Computed values

formula	space group	system	functional	net magnetic moment [μB per atom]
trigonal RbSr₂AsI₂	P-3m1	-	DFT (r2SCAN)	0.00
rhombohedral CoIn₂SiO₆	R3	on the lattice of CoIn2GeO6	DFT-PBEsol	0.30
trigonal Rb₂Bi₃Sc₂TiOs₃O₁₈	P3	-	hybrid DFT (HSE06)	0.00
BaSrPdIn	R3m	-	r2SCAN+rVV10	0.03
rhombohedral manganese(IV) sulfate (Mn(SO₄)₂)	R3	-	r2SCAN+U	0.27
LaFeSnN	P4/nmm	spins ferromagnetic	DFT-PBEsol	0.52
triclinic V₃O₄F₂	P-1	-	r2SCAN+U	0.56
Li4FeAlO6	C2	-	r2SCAN+U	0.00
popovite (Cu₅O₂(AsO₄)₂)	-	-	r2SCAN+U+rVV10	0.00
Nb4O5	Cmmm	-	DFT (r2SCAN)	0.00
trigonal HfCrSi₂C₄	P3m1	on the lattice of HfMoSi2C4	DFT (LDA)	0.23
orthorhombic vanadium manganese silicide V₁₇Mn₃Si₁₂	Amm2	-	DFT (r2SCAN)	0.15
ScHfIrCo	F-43m	+1% biaxial strain in the (110) plane	MS-PBEl	0.26
BeGeAs2	I-42d	-	r2SCAN+rVV10	0.00
tetragonal zirconium manganese silicide ZrMn₄Si₂	P4₂/mnm	-	DFT (r2SCAN)	0.00
1T-SiTe2	P-3m1	-	vdW-DF3-opt2	0.00